DFT results

Fe5In2Si (Fmmm) | PBEsol (remark: not the ground state) | unit cell volume: 399.1 Å³ | number of atoms in the cell: 32
NbPd₄ (No. 87) | PBEsol | unit cell volume (10 atoms): 149.2 Å³